r²SCAN gives orthorhombic CaZnOS (#36) a maximum thickness-shear electromechanical coupling coefficient k² of 3.3 %, a largest thin-film piezoelectric coefficient e31,f of 0.45 C/m² and a max. energy harvesting FoM of 2.5 GPa.
HSE predicts that tetragonal Ba4PbP (#123) has a density of states within about 0.4 eV of the Fermi energy of 0.432 states/eV per atom, a shear modulus (VRH average) of 11.66 GPa, a Hill Young's modulus EH of 30.20 GPa, a second-order elastic constant C11 of 40.42 GPa, a second-order elastic constant C12 of 22.86 GPa and a second-order elastic constant C13 of 9.97 GPa.
rev-vdW-DF2 predicts that hexagonal Zr2Se3Te (#187) has a crystal density of 5.758 g cm⁻³, a ⟨dNN⟩ of 2.767 Å, a unit-cell edge length a of 3.730 Å, a unit-cell parameter c of 26.18 Å and an average Zr-site bond length (6 nearest neighbors) of 2.768 Å.
r²SCAN gives hexagonal LaZnSn (#194) a wavelength at the reflectance minimum of 500 nm and a reflectance at the local minimum of the reflection spectrum of 39 %.
r2SCAN+rVV10 predicts that triclinic C9H17NO3 (#2) has an electron occupation of the 2p subshell per carbon atom of 2.8, a band center ε_2p − E_VBM of occupied C states of -4.52 eV, an electron occupation of the 1s subshell per hydrogen atom of 0.7, a band center ε_1s − E_VBM of occupied H states of -4.79 eV, an electron occupation of the 2p subshell per oxygen atom of 4.8 and a band center ε_2p − E_VBM of occupied O states of -3.10 eV.
r²SCAN predicts that tetragonal HfIr4Sn6 (#121) has an EFG asymmetry parameter η at the Hf site of 0.00.
r²SCAN predicts that an Ag dopant on a Mn site (Ag(Mn)) in trigonal CaMn2Bi2 (#164) (1 of 12 replaced) (remark: doubtful: the moment doesn't fit the electron count, so bands are partly filled on this k-mesh) has a net spin magnetic moment per cell of 5.118 μB and a maximum spin magnetic moment on a single atom of 4.471 μB.
r2SCAN+rVV10 gives orthorhombic Pb2SBr2 (#63) an electron effective mass along a of 0.30 m_0, a me*[010] of 0.40 m_0 and an effective mass of electrons along the crystallographic c axis of 0.54 m_0.
r2SCAN+rVV10 gives a film of In(001) on CrO2(100) a work of interfacial separation of 1.83 J/m^2, a shortest interatomic distance across the interface of 2.11 Å and a Φ(film) − Φ(substrate) of -2.44 eV.
GFN1-xTB (tight binding) predicts that trigonal In4GaAlP6 (#156) has a B0 of 69 GPa.
r²SCAN predicts that orthorhombic Cr2Rh3Zn (#47) has a magnetic moment per atom of 0.00 μB per atom.
r2SCAN and r2SCAN+rVV10 predicts that orthorhombic MgCdTe2 (#31) (remark: signs depend on the cell's orientation) has an ionic Pockels coefficient r33 of -0.53 pm/V, an ionic Pockels coefficient r13 of 0.38 pm/V, an ionic Pockels coefficient r51 of 0.28 pm/V, an ionic Pockels coefficient r23 of 0.26 pm/V and an ionic Pockels coefficient r42 of 0.21 pm/V.
HSE predicts that a C vacancy (V(C)) in tetragonal Al2CS (#115) has an E(4+/2+) - E_VBM of 0.16 eV and an E_CBM - E(4+/2+) of 1.03 eV.
HSE06 + spin-orbit coupling gives holes in orthorhombic CsLuCdTe3 (#63) a peak τ-scaled power factor σS²/τ at 300 K of 4.0 ×10¹⁰ W/(m K² s), a peak τ-scaled power factor σS²/τ at 600 K of 10 ×10¹⁰ W/(m K² s) and a peak τ-scaled power factor σS²/τ at 900 K of 17 ×10¹⁰ W/(m K² s).
r²SCAN gives K2NiF4-type Ca2SiO4 (I4/mmm) an ω_max of 880 cm^-1, a frequency of the highest longitudinal optical (LO) mode at the Γ point of 835 cm^-1, a ⟨ωph⟩ of 404 cm^-1, a Debye temperature from the mean lattice vibrational frequency of 774 K, a maximum phonon gap of 0 cm^-1 and an energy of zero-point lattice vibrations of 75.1 meV atom⁻¹.
r²SCAN gives orthorhombic CaLa3Zn2 (#26) (remark: metallic, and in good metals electrons carry most of the heat) a bulk-to-shear modulus ratio of 2.03, a longitudinal speed of sound of 3.18 km s⁻¹, a shear sound velocity of 1.73 km s⁻¹, an average speed of sound of 1.93 km s⁻¹, a Debye temperature of 185 K and a minimum phonon thermal conductivity of 0.38 W m-1 K-1.
r²SCAN predicts that tetragonal Ba3Ir2O7 (#139) has a reflectivity for light of wavelength 450 nm of 22 %, a reflectivity for light of wavelength 550 nm of 19 %, a reflectivity for light of wavelength 633 nm of 13 % and a reflectivity for light of wavelength 650 nm of 13 %.
GGA-PBEsol gives ZrGa2In (P4/mmm) a wavenumber of the lowest-lying optical phonon at the Brillouin zone centre (negative if imaginary) of 111.5 cm^-1.
r²SCAN predicts that monoclinic La3FeSi3 (#12) has a Bader partial charge averaged over La sites of 1.25 e, a Bader partial charge averaged over Fe sites of -0.17 e and a Bader partial charge averaged over Si sites of -1.19 e.
r2SCAN+U gives NiScF6 (R-3) (at 300 K) a κL,a of 5.0 W m-1 K-1, a lattice thermal conductivity κl in the b direction of 5.0 W m-1 K-1 and a lattice thermal conductivity along the c axis of 7.1 W m-1 K-1.
r2SCAN with HSE06 band edges predicts that a Br dopant on a Se site (Br(Se)) in dzharkenite (FeSe2) (at the chemical potential limit most favorable to the defect) has a formation energy in the +1 charge state with the Fermi level at the valence band maximum of 0.72 eV, a formation energy in the 0 charge state with the Fermi level at the valence band maximum of 2.20 eV and a formation energy in the -1 charge state with the Fermi level at the valence band maximum of 4.38 eV.
GGA-PBEsol predicts that CaCu6Ge2 (P4/mmm) has a rigidity modulus of 44 GPa and a Young modulus of 116 GPa.
r2SCAN+rVV10 predicts that IrBe4Al (F-43m) (temperature: 300, grain: 20) has a phonon thermal conductivity along the c axis at 300 K from r2SCAN Boltzmann transport calculations of 30.30 W m-1 K-1.
r²SCAN gives the (010) surface of monoclinic Sc7Ti2TaN10 (#10) a surface formation energy of 1.37 J/m^2.
r²SCAN gives tetragonal La2Pt3InGe4 (#115) a Poisson's ratio (μ) of 0.35, a crystal density of 10.4 g cm⁻³ and a hydrostatic bulk modulus of 117 GPa.
r²SCAN predicts that cubic MoSI (#216) has a calculated Eg^dir (with SOC) of 1.16 eV.
HSE gives monoclinic K3Mg2PaO6 (#12) a calculated lowest direct bandgap of 5.38 eV, a calculated Eg (with SOC) of 5.07 eV and a calculated Eg^dir (with SOC) of 5.19 eV.
r²SCAN gives Ti3GeN2 (P63/mmc) a line resistivity at 8 nm linewidth and 300 K (square cross-section, r2SCAN with any spin-orbit coupling correction) of 56.4 uOhm cm, a Drude relaxation time at 300 K (r2SCAN, with any spin-orbit correction) of 8.7 fs, a ρph(77 K) from Ziman's formula (r2SCAN, with any SOC correction) of 3.51 uOhm cm, a plasma frequency (r2SCAN, with any SOC correction) of 3.62 eV, a r2SCAN phonon-limited temperature coefficient of resistivity α at 300 K with any correction for spin-orbit coupling of 0.437 % per K and a ρ_max/ρ_min over directions (r2SCAN, SOC-corrected where applicable) of 1.16.
PET-OMat-S (machine-learned potential) predicts that orthorhombic Cr6Rh5Pt (#71) has a shear modulus (VRH average) of 114.5 GPa, a Hill Young's modulus EH of 250.8 GPa, a polycrystalline Poisson's ratio ν (Hill average) of 0.096, a polycrystalline longitudinal sound velocity of 4.886 km s⁻¹, a vt (polycrystal) of 3.267 km s⁻¹ and an elastic-constant Debye temperature TD of 449.9 K.
r2SCAN+U predicts that Er2Mn2O7 pyrochlore has a mean Mn spin magnetic moment including the spin polarization it induces of 3 μB.
PET-OMat-S (machine-learned potential) gives rhombohedral Hg2Cd3S4Se (#160) (biaxial ε∥ = +1%, (0001) plane) an atomic volume of 27.5 Å^3/atom.
r²SCAN predicts that orthorhombic PtAu2O5 (#74) has a formation energy per atom of -0.22 eV/atom.